According to HSE06, VTeO4Cl (P21) has a theoretical band gap of 3.01 eV. At the HSE06 level, HfTiTe4 (Imma) shows a theoretical band gap of 0.00 eV. According to DD-r²SCANH+SOC, ordered Cd0.4Zn0.6Se (R3m) has a theoretical band gap of 1.98 eV. According to mBEEF, Co9TiTa2 (P-3m1) has a theoretical band gap of 0.00 eV. According to HISS+SOC, Sn3PbSe4 (Cmmm) has a theoretical band gap of 0.00 eV. At the r2SCAN level, zinc aluminum telluride (I-4) shows a theoretical band gap of 2.16 eV. At the HSE06 level, KBa2CoO4 (I4/mmm) shows a theoretical band gap of 3.47 eV. According to HSE06, K4CaBr6 (R-3c) has a theoretical band gap of 5.58 eV. According to HSE06, triclinic hilgardite (Ca2B5O9Cl·H2O) (P1) has a theoretical band gap of 6.92 eV. According to HSE06+D3, ordered BCl0.5Br2.5 (Pm) (pressurized to 4 GPa) has a theoretical band gap of 4.47 eV. According to r2SCAN, AuLa2LiO2Se2 (P-4m2) (+2.4% biaxial (001) strain at constant perpendicular cell length) has a theoretical band gap of 1.47 eV. At the r2SCAN level, SnCu2BaGe (I4mm) (biaxially strained by +2.4% in the (001) plane) shows a theoretical band gap of 0.00 eV.